With HSE06 hybrid DFT, we obtain for the (010) surface plane of O6 Rh1 Sb1 Sr2 (P2<sub>1</sub>/c) (terminated by 2 O over Sr, from the bulk band edges) a surface ionization energy of 6.15 eV.
With r²SCAN+rVV10, we obtain for the (10-10) surface plane of lithium copper telluride LiCuTe (P6<sub>3</sub>mc) a surface ionization energy of 3.46 eV.
With r²SCAN+rVV10, we obtain for the (101) surface of Mg2TeS (I-42d) (ending in half a plane of Mg over Te, from the bulk band edges) a surface ionization energy of 6.15 eV.
With r2SCAN meta-GGA, we obtain for a free-standing 2D crystal of Hg6 S3 Se2 Te1 (remark: doubtful) an ionization energy of 5.41 eV.
Calculations on the (001) surface plane of gallium phosphide GaP (P4<sub>2</sub>/mnm) (7.7 Å slab) with PBEsol+D3 yield a surface ionization energy of 5.51 eV. As measured, GaP (F-43m) has a surface ionisation energy of 6.01 eV.
Calculations on the (011) surface plane of orthorhombic BiF<sub>3</sub> (terminated by F over Bi, from the bulk band edges) with r2SCAN meta-GGA yield a surface ionization energy of 7.61 eV.
With r2SCAN meta-GGA, we obtain for the (100) surface plane of Bi1 Cl1 Mn1 S2 (Pnma) (terminated by a half-occupied layer of S over Bi, from the bulk band edges) a surface ionization energy of 5.32 eV.
With HSE06 hybrid DFT, we obtain for the (010) surface plane of Cs1 H4 N1 O1 (P2<sub>1</sub>/c) (terminated by H over N, from the bulk band edges) a surface ionization energy of 5.67 eV.
Calculations on the (001) surface of Ba5CrN5 (C2/m) (ending in Ba over N, from the bulk band edges) with r²SCAN+rVV10 yield a surface ionization energy of 2.58 eV.
With HSE06 hybrid DFT, we obtain for S<sub>Se</sub><sup>0</sup> (3-fold site) in a sheet of S4 Sb6 Se2 Te3 (30-site supercell) (remark: doubtful) an ionization energy of 5.29 eV.
Calculations on the (110) surface plane of C<sub>12</sub>H<sub>12</sub>F<sub>4</sub>O<sub>8</sub>Zn (P-1) (terminated by H over H<sub>3</sub>O<sub>3</sub>, from the bulk band edges) with r²SCAN+rVV10 yield a surface ionization energy of 6.23 eV.
Calculations on the (20-1) surface of Cu2Al2TeS3 (C2) (ending in S over Al, from the bulk band edges) with HSE06 hybrid DFT yield a surface ionization energy of 6.17 eV.
Calculations on a thin film exposing the (110) face of Ga2 N1 P1 (with a thickness of about 9 Å, orientation given in the ordered crystal's own axes) with r2SCAN meta-GGA yield an ionization energy of 5.55 eV.
With r2SCAN meta-GGA, we obtain for the (100) surface plane of Br2 Cl4 Rb2 Ru1 (I4/mmm) (10.7 Å slab) a surface ionization energy of 6.06 eV.
With r2SCAN meta-GGA, we obtain for the (100) surface plane of Th-Ni-Sn compound ThNiSn (F-43m) (terminated by ThSn over Ni, from the bulk band edges) a surface ionization energy of 3.81 eV.
With r2SCAN meta-GGA, we obtain for the (110) surface of LiTa3O8 (C2/c) a surface ionization energy of 8.95 eV.
With r2SCAN meta-GGA, we obtain for the (010) surface plane of Cd4 S1 Se3 (Pmn2<sub>1</sub>) a surface ionization energy of 5.96 eV.
Calculations on the (11-20) surface plane of Ba1 Hf1 O9 Si3 (P-6c2) (terminated by a half-occupied layer of Si<sub>2</sub>O<sub>4</sub> over O, from the bulk band edges) with HSE06 hybrid DFT yield a surface ionization energy of 8.67 eV.
Calculations on a sheet of Ge2SeTe (+1.5% biaxial strain in its plane) with vdW-DF-cx (remark: doubtful) yield an ionization energy of 4.62 eV.
With HSE06 hybrid DFT, we obtain for the (111) surface plane of ZnSc<sub>2</sub>O<sub>4</sub> spinel (terminated by a half-occupied layer of Sc over Zn, from the bulk band edges) a surface ionization energy of 5.12 eV.
With r2SCAN meta-GGA, we obtain for the (10-1) surface of Sr2YbSbO6 (P21/c) (ending in O over O and O, from the bulk band edges) a surface ionization energy of 5.75 eV.
With r2SCAN meta-GGA, we obtain for the (001) surface plane of barium hafnium nitride BaHfN<sub>2</sub> (P4/nmm) (terminated by Ba over N, from the bulk band edges) a surface ionization energy of 2.03 eV.
Calculations on the (112) surface plane of Cl1 Cs1 F3 Sb1 (I-42m) (terminated by Cs over 2 Cl, from the bulk band edges) with r2SCAN meta-GGA yield a surface ionization energy of 5.61 eV.
Calculations on the (001) surface plane of Ca1 Cu2 Ge1 S4 (I-42m) with r2SCAN meta-GGA yield a surface ionization energy of 5.47 eV.